{"compound": "Ti₅IrPd₄", "space_group": "P4/mmm, tetragonal", "method": "DFT-r2SCAN", "net moment [μB/formula unit]": 0.00}
{"compound": "Cs2LiNiBr6", "space_group": "P-3m1", "method": "r²SCAN+U+rVV10", "total magnetic moment per formula unit [μB]": 1.0}